| Crystal | Symmetry | Case | Method | Remark | Formation energy [eV] |
|---|---|---|---|---|---|
| UCu2P2O10 | C2/m, monoclinic | neutral V_{O} center (site 1 of 4), vs. pure elements, 30 atoms/cell | HSE06 | doubtful: it includes the strain energy of another functional's geometry | 4.88 |
| WMo2VTe8 | P1, triclinic | neutral Te_{Mo} center (site 1 of 2), vs. pure elements, 24 atoms/cell | r2SCAN+rVV10 | - | 3.40 |
| Y8CSe3S4 | R-3m, rhombohedral | neutral S_{Se} center, vs. pure elements, 32 atoms/cell | HSE06 | doubtful: it includes the strain energy of another functional's geometry | -0.45 |
| pyrochlore Bi2Pt2O7 | - | neutral V_{O} center, oxygen-rich environment | r²SCAN | - | 2.17 |
| Fe2Co2PtNi3 | Pmm2, orthorhombic | neutral Ni_{Co} center (next to 2 Co, 4 Fe, 4 Ni and 2 Pt), vs. pure elements, 32 atoms/cell | optPBE-vdW | doubtful: it includes the strain energy of another functional's geometry | -0.03 |
| Cs2LiCoC6N6 | Fm-3m, cubic | neutral V_{C} center, vs. pure elements, 32 atoms/cell | PBEsol | - | 2.78 |
| Ti2WMoTe8 | P-6m2, hexagonal | neutral Te_{W} center, vs. pure elements, 48 atoms/cell | r2SCAN+SOC | doubtful: it includes the strain energy of another functional's geometry | 2.66 |
| Ag11CuSn3Sb | Pmm2, orthorhombic | neutral Ag_{i} center, vs. pure elements, 32 atoms/cell | HSE06 | doubtful: it includes the strain energy of another functional's geometry | 1.74 |